According to r2SCAN shifted to the HSE06 gap, PrErCu2O2S2 [P4mm] (remark: 4f levels left out) has a computed offset of the absorption onset above the band gap of 0.06 eV, a lowest photon energy with direct absorption coefficient α_dir ≥ 10 μm⁻¹ of 3.69 eV, a direct absorption coefficient at 589 nm of 0.00 per μm and a theoretical maximum power conversion efficiency of a 0.5 μm thick solar cell from direct absorption of 8.8 %. According to r2SCAN+rVV10, C20H24As2Cl2O4S4 [No. 2] has a Cl 3p orbital occupancy per atom of 5.4 and a VBM-referenced center of mass of the occupied Cl 3p partial DOS of -3.13 eV. According to r²SCAN, P4Rh7Sc3 [No. 12] has a plasma energy of 2.88 eV, a root mean square (RMS) electron velocity on the Fermi surface of 2.92 ×10⁵ m/s, a ρ0λ product of 19.1 ×10⁻¹⁶ Ω m², a minimum plasma frequency of 2.34 eV, a maximum plasma frequency of 3.41 eV and a ρλ product along the best axis of 14.6 ×10⁻¹⁶ Ω m². At the r²SCAN level, BiMg3 [No. 194] shows a volume-normalized absorption cross section of a small nanosphere in water (400–700 nm) of 11 μm²/μm³ and a volume-normalized absorption cross section of a small nanosphere in water (700–1350 nm) of 2.7 μm²/μm³. At the r²SCAN level, a (010) slab of K2HgCl4·H2O [No. 55] (top layer KCl2, then K, from the bulk band edges) shows a surface ionization potential of 6.16 eV. According to r²SCAN, Sc2Zn6Zr [No. 191] has a lightness in the CIE L*a*b* color space of 74, a redness (a*) of 4, a yellowness (b*) of 6 and a chroma (C*ab) of 7. According to GGA-PBEsol, B2RuY [No. 62] has a logarithmic average phonon frequency ω_log of 27.7 meV, a clean-limit London penetration depth of 129 nm, a Fermi-surface variation of the superconducting energy gap Δ of 49 % and a λep⟨(ħω)²⟩ of 1478 meV². At the r²SCAN level, Sc4Se5 [No. 87] shows a crystallographic density Dx of 4.79 g/cm^3, an E_hull (compound itself excluded from the hull) of 15 meV per atom, a cohesive energy (E_coh) of 5.13 eV/atom and an electronic density of states at the Fermi level N(EF) of 0.43 per eV per atom. According to r2SCAN+rVV10, corrected for spin-orbit coupling, lorandite (AsS2Tl) has a ΔHf of -0.29 eV/atom. At the r²SCAN level, the (001) surface of Fe8Zn [I4/mmm] shows an E_surf of 2.24 J m⁻². At the HSE06 with spin–orbit coupling level, holes in the valence band of CaIr2P2 [No. 154] shows a thermoelectric power at 300 K and a carrier density of 1e+18 cm⁻³ of 603 uV/K, a thermoelectric power at 300 K and a carrier density of 1e+19 cm⁻³ of 406 uV/K, a thermoelectric power at 300 K and a carrier density of 1e+20 cm⁻³ of 224 uV/K and a thermoelectric power at 300 K and a carrier density of 1e+21 cm⁻³ of 78 uV/K. At the r2SCAN+rVV10 level, Bi2O2Se [C2/c] shows a vibrational Helmholtz energy A_vib at 50 K of 35 meV per atom, a vibrational Helmholtz energy A_vib at 100 K of 29 meV per atom, a vibrational Helmholtz energy A_vib at 200 K of 7 meV per atom, a vibrational Helmholtz energy A_vib at 298 K of -26 meV per atom, a vibrational Helmholtz energy A_vib at 600 K of -167 meV per atom and a vibrational Helmholtz energy A_vib at 1000 K of -412 meV per atom. At the r²SCAN level, LaPuS3 [Pnma] shows an average QTAIM charge of La of 1.91 e, an average QTAIM charge of Pu of 1.84 e and an average QTAIM charge of S of -1.25 e. At the r2SCAN with spin–orbit coupling level, conduction electrons in CaN10Si7 [No. 7] shows a maximum PF/τ at 300 K of 3.0 ×10¹⁰ W/(m K² s), a maximum PF/τ at 600 K of 7.7 ×10¹⁰ W/(m K² s) and a maximum PF/τ at 900 K of 12 ×10¹⁰ W/(m K² s). According to r2SCAN+U, FeO6V2 [No. 1] has a volume of 15.0 Å^3/atom. At the r2SCAN+rVV10 level, Gd2Te3 [Pnma] shows an elastic tensor component C11 of 106 GPa, an elastic tensor component C12 of 36.6 GPa, an elastic tensor component C13 of 40.1 GPa, an elastic tensor component C22 of 97.3 GPa, an elastic tensor component C23 of 37.9 GPa and an elastic tensor component C33 of 76.1 GPa. According to r2SCAN+rVV10, Cl3F2Sb [No. 79] has a first-neighbor distance r(Sb–F) of 1.88 Å and a first-neighbor distance r(Sb–Cl) of 2.29 Å. At the r²SCAN level, AlNi2SbZr2 [No. 122] (remark: signs depend on the cell's orientation) shows a piezo constant e14 of -0.22 C/m2 and a piezo constant e36 of -0.20 C/m2. At the MACE-MPA-0 (machine-learned potential) level, Cd2MgO5Zn2 [No. 119] (-1.6% biaxial strain in the (001) plane) shows an E_strained − E_unstrained of 1.845 meV per atom and a direction-averaged in-plane stress σip (positive for tension) of -1.325 GPa. At the r2SCAN+U+rVV10 shifted to the HSE06 gap level, K2MoBr4F2 [Fmmm] shows an a-axis refractive index at 589 nm of 1.79, a b-axis refractive index at 589 nm of 2.06 and a refractive index along the c axis at 589 nm of 1.97. At the r²SCAN level, InSiY2 [No. 11] shows a volume of 25.1 Å^3/atom. According to r²SCAN, GaGeTi4 [No. 174] has a compression modulus of 129 GPa. According to r2SCAN+rVV10, the (100) surface of BaBi2O4 [C2/m] (ending in Bi over O) has an E_surf of 0.18 J m⁻². According to r²SCAN, ZrTiCo11 [Imm2] has a density of states at the Fermi energy of 0.75 per eV per atom.